Ni3Co2Ti4ScLi3Ge5 (No. 5) by r2SCAN+rVV10 → unit-cell volume 476.6 Å³, number of atoms in the cell 36, volume per atom 13.24 Å³
BaMgPd intermetallic (No. 129) by r2SCAN → unit-cell volume (Z = 2) 171.1 Å³
AlTaWO7 (R3m) by r2SCAN → unit-cell volume (hexagonal axes) 585.9 Å³, number of atoms in the cell 30
zirconium titanium nitride (ZrTiN2) (No. 59) by SevenNet-0 (machine-learned potential) → unit-cell volume 88.21 Å³, number of formula units Z 2, volume per atom 11.03 Å³
half-Heusler SnAuMg (No. 216) by r2SCAN → unit-cell volume 267.0 Å³, number of formula units Z 4
barium antimonate (BaSb2O6) (No. 162) by RPBE → unit-cell volume (9 atoms) 155.2 Å³
magnesium strontium palladium oxide (MgSr2PdO5) (No. 71) by PBEsol → unit-cell volume (18 atoms) 249.7 Å³
Sc3PtGa5 intermetallic (No. 189) by PBEsol → unit-cell volume (Z = 1) 155.0 Å³
calcium copper fluoride (CaCuF4) (No. 140) by r2SCAN+U → unit-cell volume 298.6 Å³, number of atoms in the cell 24, volume per atom 12.44 Å³
FeCoPd6 intermetallic (No. 123) by PBEsol → unit-cell volume (Z = 1) 110.9 Å³
bismuth copper oxide (BiCu4O4) (No. 1) by r2SCAN+rVV10 → unit-cell volume (63 atoms) 842.9 Å³
calcium cadmium tin selenide (CaCdSn2Se4) (No. 10) by r2SCAN+rVV10 → unit-cell volume (Z = 1) 206.6 Å³
WAlCP (No. 156) by PET-OMAD-S (machine-learned potential) → unit-cell volume (4 atoms) 61.02 Å³
ScRh2Pb intermetallic (No. 139) by r2SCAN → unit-cell volume (8 atoms) 136.6 Å³
InSbTeSe (Ima2) by SevenNet-l3i5 (machine-learned potential) → unit-cell volume 479.2 Å³, number of formula units Z 4, volume per atom 29.95 Å³
GaCu2BS4 (No. 82) by r2SCAN → unit-cell volume 260.1 Å³, number of formula units Z 2